Calculations on triclinic Li2GdScNb20O32 in P1 (carriers: electrons) with hybrid DFT (HSE06) (remark: without spin-orbit coupling) yield a smallest HSE06 direct gap between the first and second conduction bands near the band edge (up to 5 eV) of 0.07 eV.